Simulation summary

crystal & space group & method & result \\
\hline
Fe$_6$NiPt & Cmmm & r²SCAN & shortest Fe–Ni distance 2.47 Å; distance between nearest iron atoms 2.48 Å; shortest Fe–Pt distance 2.53 Å \\
CoRh5Ga4 & P4/mmm & r²SCAN & shortest Rh–Ga distance 2.54 Å; shortest Co–Rh distance 2.60 Å \\